DFT results

[r²SCAN] Au2Be intermetallic (#139): net moment = 0.00 μB per formula unit
[r²SCAN] lanthanum cobalt iodide (La7CoI12) (#2) (remark: the magnetic order is undecided): net moment = 1.0 μB per formula unit
[rVV10] ZrMo3S6Te2 (P3m1): net moment = 0.09 μB per formula unit
[vdW-DF2] chromium tantalum niobium fluoride (Cr2TaNbF12) (#139) (remark: another spin order may be lower): net moment = 4.05 μB per formula unit
[PBEsol] double perovskite Ba2CoWO6 (remark: in its own antiferromagnetic order): net moment = 0.00 μB per formula unit
[r²SCAN] aluminum chromium titanium nitride (AlCr2TiN4) (#74): net moment = 2.01 μB per formula unit
[r²SCAN] Bi2Cr3SbO9 (#12): net moment = 0.00 μB per formula unit
[r²SCAN] TiRh2 intermetallic (#62): net moment = 0.00 μB per formula unit
[r²SCAN+rVV10] potassium gold molybdenum oxide (KAuMoO4) (#15): net moment = 0.00 μB per formula unit
[HSE06+D3] silver zinc aluminum telluride (AgZn2AlTe4) (#121): net moment = 0.00 μB per formula unit
[MS0] In2Ga2ZnCuO8 (Pm) (remark: another spin order may be lower): net moment = 1.01 μB per formula unit
[r²SCAN+rVV10] rubidium rhodium telluride (RbRhTe2) (#166): net moment = 0.00 μB per formula unit